Simulation summary

compound & symmetry & theory & conventional cell volume (8 atoms) [Å³] & volume per atom [Å³] \\
\hline
HgZnSe$_{2}$ & #31 & PBEsol+D3(BJ) & 202.9 & 25.37 \\